Simulation summary

Formula  Symmetry  Case  Theory  Remark  Result  experiment
La3Cu3Sb4  I-43d  -  r²SCAN  -  enthalpy of formation -1.0 eV atom⁻¹  -
W3MoS2Te6  Pmm2  -  r²SCAN+rVV10  -  a 3.439 angstrom; cell length b 13.97 angstrom; lattice constant c 5.962 angstrom  -
LaPr2N3  Immm  -  r²SCAN  -  enthalpy of formation -1.5 eV atom⁻¹  -
GaAl3N2P2  P3m1  +1.5% biaxial strain parallel to (0001)  r²SCAN  -  strain perpendicular to the (0001) plane -0.869 %  -
largely disordered Cd3Al in contact with Al2O3, interfacial oxygen 7 nm⁻²  -  -  r²SCAN with HSE06 band edges  a learned potential made the glass; doubtful  Schottky barrier to the valence band 3.637 eV  -
ScNbSi2O8  I-4m2  electrons  HSE06 + SOC  -  largest ratio of power factor to scattering time at room temperature 17 ×10¹⁰ W/(m K² s); largest ratio of power factor to scattering time at 600 K 30 ×10¹⁰ W/(m K² s); largest ratio of power factor to scattering time at 900 K 34 ×10¹⁰ W/(m K² s)  -
Sc2NiIrAl4  Amm2  -  r²SCAN  -  bulk modulus B 119 GPa  -
CsCl-type cesium bromide  -  -  PBEsol  -  modulus of rigidity (Hill average) 9.51 GPa; Hill Young's modulus E_H 23.79 GPa; elastic stiffness coefficient c11 31.24 GPa; elastic stiffness coefficient c12 8.19 GPa; elastic stiffness coefficient c44 8.37 GPa  shear modulus 8.84 GPa (CsCl structure, 293 K, Hill average of single-crystal constants, ultrasonic pulse), Young's modulus 22 GPa, C11 30 GPa (single crystal, 298 K, adiabatic), C12 8.4 GPa (CsCl type, single crystal, 298 K), C44 7.5 GPa (CsCl structure, single crystal, 298 K, adiabatic, ultrasonic)
P42/mnm ZnF2 (101)/Cmc21 Mg2PN3 (100) junction  -  -  r²SCAN+rVV10  -  ideal work of separation (W_sep) 2.10 J/m^2; shortest interfacial contact distance 1.88 angstrom; interface dipole potential 2.63 eV  -
BiOs2O6  C2/c  -  r²SCAN  -  Bi-6s N(E_F) per eV per Bi atom 0.009; Bi-6p N(E_F) per eV per Bi atom 0.086; Os-5d N(E_F) per eV per Os atom 0.87; O-2p N(E_F) per eV per O atom 0.15  -
Sr2ZnO3  Pnma  strontium-on-zinc antisite defect (Sr_Zn)  r²SCAN with HSE06 band edges  -  no. of unpaired electrons for defect charge +1 1; no. of unpaired electrons for defect charge 0 0.00  -
Mn2C  Pbcn  -  r²SCAN + SOC  -  MAE per unit volume 0.29 MJ/m³; E_MCA 0.029 meV per magnetic atom; anisotropy field 0.37 T; magnetic hardness parameter √(K/(μ₀M_s²)) 0.31; theoretical (BH)_max 473 kJ/m³; net spin magnetization 1.98 T  -
HfGeTe  P4/nmm  positive charge carriers (holes)  r²SCAN + SOC  The undoped crystal's own electrons and holes change the coefficient by 10 μV/K or more up to 10²¹ per cm³ at 300 K, up to 10²¹ at 600 K and up to 10²¹ at 900 K, and the second set's often at heavier doping and lower temperature too. Those values, of which some even have their sign reversed, hang on the overlap, and on giving electrons and holes the same relaxation time. r2SCAN can close a real gap. HSE06 gives these bands no gap  Seebeck coefficient α for a doping density of 1e+18/cm³ at 600 K -5 uV/K; Seebeck coefficient α for a doping density of 1e+19/cm³ at 600 K -5 uV/K  -
Ag15InSn4  P4/mmm  -  r²SCAN  -  Fermi-level density of states 0.31 per eV per atom  -
SnWO5  Cm  -  HSE06  -  computed bandgap 2.1 eV  -
Sc4RuPd  P4/mmm  -  r²SCAN  -  ⟨q_Bader⟩(Sc) 1.12 e; ⟨q_Bader⟩(Ru) -2.34 e; ⟨q_Bader⟩(Pd) -2.14 e  -
SbAs3Te6  Cm  light: sun, lifetime: 1, gap: HSE06, bands: semilocal  AMSET (on r²SCAN's bands)  -  electron drift mobility in the PV cell 164.9 cm² V⁻¹ s⁻¹; hole drift mobility in the PV cell 145.9 cm² V⁻¹ s⁻¹  -
Pm-3m Ca3PN (110)/Aea2 Si2CN4 (100) junction  -  -  r²SCAN+rVV10  -  ideal work of separation (W_sep) 2.13 J/m^2; shortest interfacial contact distance 1.68 angstrom; interface dipole potential -2.34 eV  -
CmCd3O4  Pm-3m  -  PBEsol  -  net magnetization 0.9 Bohr magnetons per atom  -
LiGeSbO5  C2/c  -  r²SCAN  -  magnitude of C_Q(Ge) 12.9 MHz; highest-frequency Ge NQR line 2.07 MHz; zz component of the Sb electric-field-gradient tensor in its principal axis system 3.55 ×10²¹ V/m²; EFG asymmetry parameter η at the Sb site 0.95; magnitude of C_Q(Sb) 46.6 MHz; highest-frequency Sb NQR line 12.4 MHz  -
Y6C2S  C2/m  -  r²SCAN  -  cell volume per atom 24 Å³/atom  -
Ti4LiCu  Cmmm  -  PET-OMat-S (machine-learned potential)  without LO-TO splitting  highest Γ-point phonon frequency 440 cm-1  -
Na2ScInI6  R3  -  PET-OMat-S (machine-learned potential)  -  elastic stiffness coefficient c44 6.23 GPa; Hill-averaged Poisson ratio 0.327; polycrystalline P-wave velocity 2.226 km/s; v_t (polycrystal) 1.130 km/s; Θ_D (elastic) 109.4 K  -
BaHfZnAs3  P21/m  -  r²SCAN+rVV10  -  reflectivity at 450 nm 32 %; reflectivity at 550 nm 36 %; reflectivity at 633 nm 39 %; reflectivity at 650 nm 39 %  -
fluorite hafnium oxide  -  -  PET-OMat-S (machine-learned potential)  -  bulk modulus B 247 GPa  HfO2 (PbCl2 type, Pnma): bulk modulus 340 GPa
RhPdAl4  C2/m  -  r²SCAN  -  computed bandgap 0.0 eV  -
silver tantalate  P4/mbm  positive charge carriers (holes)  HSE06 + SOC  -  Seebeck coefficient α for a doping density of 1e+18/cm³ at room temperature 565 uV/K; Seebeck coefficient α for a doping density of 1e+19/cm³ at room temperature 369 uV/K; Seebeck coefficient α for a doping density of 1e+20/cm³ at room temperature 192 uV/K; Seebeck coefficient α for a doping density of 1e+21/cm³ at room temperature 128 uV/K  -
junction between GaAs and AlxGa1−xAs (x = 0.25) on GaAs(110)  -  -  HSE06 + SOC  -  conduction band offset ΔE_c (positive if lower in GaAs) 0.177 eV; valence band offset ΔE_v (positive if lower in Al0.25Ga0.75As) 0.143 eV; computed energy gap of GaAs 1.304 eV; computed energy gap of Al0.25Ga0.75As 1.624 eV  the interface of Al0.25Ga0.75As with GaAs: valence band offset 90 meV (GaAs's edge is the higher, superlattice, extrapolated to zero pressure, low temperature, photoluminescence under pressure); the interface of GaAs with Al0.25Ga0.75As: conduction band offset 0.2 eV (in size, approximate composition)
U2Ni2In  P4/mbm  -  rev-vdW-DF2+SOC  -  net magnetization 0.4 Bohr magnetons per atom  -
Au3In  P63/mmc  -  r²SCAN  -  enthalpy of formation -0.1 eV atom⁻¹  -
Pm-3m ScAl3 (100)/Pa-3 MgSe2 (100) junction  -  -  r²SCAN+rVV10  this method failed a lab check: work of separation  ideal work of separation (W_sep) 1.87 J/m^2  -
Sc6PdIn5  Cmmm  -  r²SCAN  -  enthalpy of formation -0.6 eV atom⁻¹  -